Simulation summary

dirubidium manganese tetrachloride (Rb2MnCl4) (I4/mmm, #139) by r2SCAN+U+rVV10 → mean onsite force constant of the rubidium atoms 26 N/m, mean onsite force constant of the manganese atoms 92 N/m, mean onsite force constant of the chlorine atoms 51 N/m
CaSrGe (Pnma, #62) by r2SCAN meta-GGA → mean onsite force constant of the strontium atoms 50 N/m, mean onsite force constant of the calcium atoms 70 N/m, mean onsite force constant of the germanium atoms 65 N/m
CsZn2BO3Cl2 (R32, #155) by r2SCAN meta-GGA → mean onsite force constant of the cesium atoms 29 N/m, mean onsite force constant of the zinc atoms 179 N/m, mean onsite force constant of the boron atoms 628 N/m, mean onsite force constant of the oxygen atoms 351 N/m, mean onsite force constant of the chlorine atoms 56 N/m
calcium hexaluminate (CaAl12O19) (P63mc, #186) by r2SCAN meta-GGA → mean onsite force constant of the calcium atoms 60 N/m, mean onsite force constant of the aluminum atoms 371 N/m, mean onsite force constant of the oxygen atoms 297 N/m
MgZnS2 (Pna21) by r2SCAN meta-GGA → mean onsite force constant of the magnesium atoms 114 N/m, mean onsite force constant of the zinc atoms 108 N/m, mean onsite force constant of the sulfur atoms 140 N/m